DFT results

Ta<sub>2</sub>N [P-31m]
functional: r2SCAN+rVV10
G-modulus: 165 GPa
E-modulus: 421 GPa
observed: Ta2N (P63/mmc): Young's modulus 400 GPa (film, vacuum annealed at 600 C, on sapphire, nanoindentation)

amorphous LaAlO3, N on O's site, mean over sites
functional: DFT-HSE06
remark: this method failed its lab check; a learned potential made the glass
E(0/+) - E<sub>VBM</sub>: 1.93 eV
E<sub>CBM</sub> - E(0/+): 3.34 eV
E(−/0) - E<sub>VBM</sub>: 1.98 eV
E<sub>CBM</sub> - E(−/0): 3.29 eV
E(−/+) - E<sub>VBM</sub>: 1.96 eV
E<sub>CBM</sub> - E(−/+): 3.31 eV

MnAu [P4/mmm]
functional: DFT-r2SCAN
imaginary dielectric function ε<sub>2</sub> (interband only) at 0.5 eV: 39
imaginary dielectric function ε<sub>2</sub> (interband only) at 0.75 eV: 46
imaginary dielectric function ε<sub>2</sub> (interband only) at 1 eV: 33
imaginary dielectric function ε<sub>2</sub> (interband only) at 1.25 eV: 17
imaginary dielectric function ε<sub>2</sub> (interband only) at 1.5 eV: 12
imaginary dielectric function ε<sub>2</sub> (interband only) at 2 eV: 12

TiAl3-type Pd<sub>3</sub>V, at 300 kelvin
functional: DFT-r2SCAN
remark: metallic, and in good metals electrons carry most of the heat; the lattice part leaves out scattering by electrons, so may be too high
κ<sub>lat</sub> (a axis): 6.5 W/(m·K)
κ<sub>lat</sub> (b axis): 6.5 W/(m·K)
c-axis lattice thermal conductivity: 6.8 W/(m·K)

IrPdSr<sub>2</sub>O<sub>6</sub> [C2/m]
functional: DFT-r2SCAN
antiferromagnetic ordering temperature: 64 K
mean-field ordering temperature: 94 K
Curie-Weiss temperature θ<sub>CW</sub>: -75 K
spin-wave bandwidth: 20 meV
maximum magnon velocity: 10 km/s
slowest magnon speed: 2.2 km/s

Al<sub>2</sub>Ga<sub>3</sub>InAs<sub>6</sub> [P1], Hg<sub>In</sub> center, sublattice concentration 1/4
functional: MACE-MPA-0 (machine-learned potential)
substitution energy: 0.87 eV

GaInNa<sub>2</sub>H<sub>4</sub> [Amm2], uniaxial strain ∥ [001]: +2.4%, transverse dimensions constant
functional: DFT-PBEsol
lowest zone-centre optic mode frequency (negative when imaginary): -32.36 cm-1

FeNaK<sub>2</sub>Cl<sub>6</sub> [Fm-3m]
functional: DFT-HSE06
calculated energy band gap: 3.05 eV